Simulation summary

| Compound | Symmetry | Method | Result |
|---|---|---|---|
| Cd$_2$HgSe$_3$ | #8 | DFT (LDA) | cell volume V (Z = 2) 332.8 Å³; volume per atom 27.74 Å³ |
| TiRhAl$_2$ | #187 | DFT-PBEsol | unit cell volume 60.21 Å³; number of atoms in the cell 4 |
| ScZrTe$_6$ | #6 | r²SCAN+D4 | volume of the unit cell 241.7 Å³; number of atoms in the cell 8 |
| ScGaZnO$_4$ | #160 | PET-MAD-S 1.6 (machine-learned potential) | volume of the unit cell (hexagonal axes, 21 atoms) 236.6 Å³; volume per atom 11.27 Å³ |
| HgInGaSe$_4$ | #39 | PET-OMat-S (machine-learned potential) | cell volume V (28 atoms) 801.3 Å³; volume per atom 28.62 Å³ |
| Ag$_2$InGaTe$_4$ | #121 | DFT-HSE06 | unit cell volume 519.5 Å³; number of formula units Z 2; volume per atom 32.47 Å³ |
| Sn3Si2Ge11 | Pm | GFN1-xTB (tight binding) | volume of the conventional unit cell 407.8 Å³; number of formula units Z 1 |
| Y$_2$InGa$_2$P$_5$ | #107 | DFT-PBEsol | unit-cell volume 395.5 Å³; number of formula units Z 2 |
| BaMgSiS4 | I-4 | r²SCAN+rVV10 | unit cell volume (Z = 2) 354.1 Å³; volume per atom 25.29 Å³ |
| InGa$_5$Bi$_6$ | #156 | DFT-r2SCAN | cell volume V (Z = 1) 397.7 Å³ |
| Sr$_2$IrCd | #8 | vdW-DF3-opt2 | volume of the conventional unit cell 273.8 Å³; number of atoms in the cell 8 |
| HfMo | #221 | DFT-r2SCAN | cell volume (Z = 1) 36.28 Å³ |
| La$_4$Ni$_3$Pt$_3$Mn$_2$Si$_8$ | #5 | DFT-r2SCAN | volume of the conventional unit cell (40 atoms) 698.0 Å³ |
| TaNbC$_2$ | #174 | PET-MAD-S 1.6 (machine-learned potential) | volume of the unit cell 146.1 Å³; number of formula units Z 3; volume per atom 12.17 Å³ |
| CuClI | #2 | PET-MAD-S 1.6 (machine-learned potential) | cell volume V 159.9 Å³; number of atoms in the cell 6 |
| La$_5$Sn$_3$ | #193 | DFT-PBEsol | unit cell volume 525.0 Å³; number of formula units Z 2 |
| OsTc2O8 | P-3m1 | r²SCAN+rVV10 | unit cell volume (11 atoms) 154.9 Å³ |
| LiTaWO$_6$ | #146 | DFT-r2SCAN | unit cell volume (hexagonal axes, 27 atoms) 312.1 Å³ |
| double perovskite Ba$_2$YNbO$_6$ | - | DFT-PBEsol | unit cell volume 594.6 Å³; number of formula units Z 4; volume per atom 14.87 Å³ |
| Ta$_2$MoNi | #123 | DFT-r2SCAN | cell volume V 62.01 Å³; number of formula units Z 1 |
| Sr2Pt2Sn3 | C2/m | DFT-r2SCAN | volume of the conventional unit cell (Z = 2) 351.1 Å³ |
| Sc$_3$HfZr$_2$P$_6$ | #12 | DFT-r2SCAN | unit cell volume (Z = 2) 443.3 Å³; volume per atom 18.47 Å³ |
| half-Heusler LiZnSb | - | rSCAN | unit-cell volume 255.5 Å³; number of atoms in the cell 12; volume per atom 21.29 Å³ |
| Ba$_2$ZrTiO$_6$ | #99 | rigid-ion Morse (force field) | volume of the conventional unit cell 138.5 Å³; number of formula units Z 1 |